Simulation summary

r²SCAN gives ZrCrAl5 [P4/mmm, no. 123] a zirconium site moment of -0.08 μB and a chromium site moment of 2.57 μB.
r²SCAN gives Zr2PdAl3 [R-3m, no. 166] a zirconium site moment of 0.54 μB and a palladium site moment of 0.05 μB.